La3Rh2Ag2Ge4 (Immm); r²SCAN; wavelength (dip in reflectance) 420 nm; reflectance (dip in reflectance) 39 %
Bi (Im-3m); r2SCAN+rVV10; wavelength (dip in reflectance) 420 nm; reflectance (dip in reflectance) 72 %